Simulation summary

Y₂MnCo₃ in R-3m, rhombohedral was studied in PBEsol+DMFT, where its maximum PM-phase persistent d-shell moment equals 2.513 μ_B and its max. d-shell μ_inst equals 2.983 μ_B.